compound  symmetry  system  functional  remark  result
Mg2Rh3As  No. 166  -  r²SCAN  -  mean Bader basin volume (Mg) 6.1 Å³; mean Bader basin volume (Rh) 21.9 Å³; mean Bader basin volume (As) 16.6 Å³
Mg2MnSe3  No. 44  -  r2SCAN+rVV10  -  energy above hull 32 meV/atom; cohesive energy 3.79 eV/atom; density 3.68 g/cm³
Cd3ZnS2Te2  No. 156  at 4.5 GPa  HSE06  -  lowest optical phonon at the zone centre (negative if imaginary) 19.02 cm⁻¹
La4Fe3C5  No. 12  -  r²SCAN  -  density 6.18 g/cm³
BaInNbO5 (100) surface  No. 15  O-terminated, with O and BaInNbO beneath, from the bulk band edges  r²SCAN  -  surface ionization energy 6.22 eV
BaMg2Au2  No. 139  -  PBEsol  -  formation energy -0.60 eV per atom
inverse spinel magnesium orthotitanate  No. 74  -  rigid-ion Morse (force field)  -  energy relative to the Fd-3m structure 48.59 meV/atom
KCu2BiCl6  No. 2  neutral Cu vacancy, 30-atom cell  DSH  doubtful  theoretical widest gap near the Fermi level 4.114 eV
Zr2NbGe2  No. 127  -  r²SCAN  -  plasma frequency 3.46 eV; rms Fermi velocity 4.79 ×10⁵ m/s; resistivity times mean free path 20.3 ×10⁻¹⁶ Ω m²; lowest plasma frequency 3.21 eV; highest plasma frequency 3.57 eV; resistivity times mean free path along best axis 19.3 ×10⁻¹⁶ Ω m²
La8IrAl2  No. 12  -  r²SCAN  metallic, and in good metals electrons carry most of the heat  bulk over shear modulus 2.72; longitudinal sound speed 3.08 km/s; transverse sound speed 1.53 km/s; mean sound speed 1.72 km/s; Debye temperature 163 K; minimum lattice thermal conductivity 0.35 W/(m K)
MgCl2 on GaS  -  -  r2SCAN+rVV10 with HSE06 band edges  -  electron barrier from the lower sheet into the upper 1.74 eV
CsHoCdTe3  No. 63  Ho on the Cd site  r2SCAN+rVV10 with HSE06 band edges  further charges may be stable  unpaired electrons outside 4f shells (charge +1) 0.00; unpaired electrons outside 4f shells (charge 0) 1